Calculated properties

ThCl4 (I41/amd) by r²SCAN+rVV10 shifted to the HSE06 gap → zero-frequency electronic refractive index 1.90, electronic part of the relative permittivity (εel) 3.62, n(589 nm) 1.94, optical anisotropy Δn in the long-wavelength limit 0.031, birefringence at 589 nm 0.033, Vd 35
C21H19P (P1, no. 1) by r²SCAN+rVV10 → mean C Bader volume 11.4 Å3, mean H Bader volume 6.5 Å3, mean P Bader volume 16.8 Å3
Ba3GeO5 (P-43m, no. 215) by HSE12 → Hill-averaged Poisson ratio 0.348, vL (polycrystal) 4.544 km/s, transverse acoustic velocity vT in polycrystalline form 2.192 km/s, elastic-constant Debye temperature TD 274.7 K
Ir2CaP2 (P3221, no. 154) by PBEsol, with HSE06's band energies (remark: not converged) → μh ⊥ c (tetragonal, trigonal or hexagonal) 43 cm²/Vs, ambipolar carrier mobility 55 cm²/Vs
Mn3NiBaO8 (R-3m, no. 166), temperature: 300 by Boltzmann equation in PET-OMat, on a structure that the potential relaxed and DFT didn't → fractional contribution of the wave-like channel to κph at T = 300 K from the BTE using a machine-learning potential (MLP) 2.84 %, four-phonon scattering rate normalized to the total rate for heat-carrying phonons at 300 K (BTE with MLP force constants) 4.8 %, κ-weighted median phonon MFP (MLIP, BTE, 300 K) 30.6 nm, κ_lat (a axis, 300 K, MLIP-BTE) 14.20 W m-1 K-1, MLIP-based phonon thermal conductivity in the b direction at 300 K from Boltzmann transport theory 14.20 W m-1 K-1, lattice contribution to the c-axis thermal conductivity at 300 K from Boltzmann transport theory with a machine learning potential (MLP) 5.27 W m-1 K-1
PbZnKRb (Amm2, no. 38) by r2SCAN → conduction-band effective mass 0.48 m_0
InSnBi2 (P-4m2) by optB88-vdW → formation energy per atom 0.03 eV/atom
Zn4Ag5Sr2 (Fmmm, no. 69) by r2SCAN → density of states at the Fermi level 0.36 per eV per atom
Rb2AuBr5 (I4mm) by r²SCAN+rVV10 → Au–Br nearest-neighbor distance 2.49 Å, Rb–Br nearest-neighbor distance 3.55 Å
Fe2TaAs3 (P63/mcm, no. 193) by r²SCAN+rVV10 → net magnetization 0.00 μ_B/atom
Ca2CdZn3Te6 (P3m1) by r²SCAN+D4 → mean high-frequency relative permittivity 6.356, long-wavelength index of refraction (isotropic average) 2.521
SrAg3Ge (P4/nmm) by r2SCAN → plasma frequency 4.11 eV, √⟨v_F²⟩ 5.75 ×10⁵ m/s, bulk resistivity × electron mean free path 18.6 ×10⁻¹⁶ Ω m², smallest intraband plasma frequency 3.39 eV, maximum plasma frequency 5.25 eV, ρλ product along the best axis 12.0 ×10⁻¹⁶ Ω m²
LiNaTe (P-62m, no. 189), tellurium-site arsenic (As(Te)) (next to 6 Li and 3 Na), 1 of 9 replaced by PBEsol (remark: doubtful) → net spin magnetisation per cell 0.085 μ_B, largest local spin magnetic moment μ_spin 0.012 μ_B
RhGaSr2O5 (Cmc21, no. 36) by r2SCAN → Ga 4s orbital occupancy per atom 0.5, Ga 4s-band center vs. VBM (occupied states) -6.79 eV, Ga 4p orbital occupancy per atom 0.7, Ga 4p-band center vs. VBM (occupied states) -4.75 eV, Rh 4d orbital occupancy per atom 7.4, Rh 4d-band center vs. VBM (occupied states) -2.26 eV
MgCdZn2O4 (I-42m) by r2SCAN → largest electro-optic tensor element rij 3.62 pm/V, largest EO figure of merit n³r 31.1 pm/V, largest electro-optic n³r normalised to the permittivity along the field 3.64 pm/V
C7H11NO4 (P21) by r²SCAN+rVV10 → density-of-states mass of conduction electrons 7.8 m_0, electron effective density of states (Nc) at 300 K 5.5e+20 per cm³, spacing of the two lowest CBs 0.00 eV, effective mass of holes 3.9 m_0, hole DOS mass mdh 6.2 m_0, effective density of states in the valence band at 300 K 3.9e+20 per cm³
NiCr3 (Pm-3n, no. 223) by r2SCAN → mean Cr Bader volume 11.5 Å3, mean Ni Bader volume 14.1 Å3
Zn2SiO4 (I-42m) by SevenNet-0+D3(BJ) (machine-learned potential) (remark: without LO-TO splitting) → top zone-centre optical mode 875 cm-1
KAuZrS3 (P21/m) by HSE06 → calculated electronic band gap 0.50 eV
Sc8CP3S4 (R-3m) by r2SCAN → density of states at the Fermi level 0.33 per eV per atom
Al10Ru2La (Cmcm, no. 63) by r2SCAN → ⟨ε2^inter⟩ (800–2500 nm) 30
V4WC4N (R-3m) by mBEEF → mean density of states in a window of roughly ±0.2 eV centred on EF 0.503 states/eV per atom
AuRh2Ba8 (C2/m, no. 12) by r²SCAN+rVV10 → D(EF) with spin-orbit interaction 0.61 per eV per atom
Zn3Sc (Cmcm, no. 63) by r2SCAN → spectral width of the indefinite-permittivity range 0.00 eV, ⟨ε2^inter⟩ (800–2500 nm) 40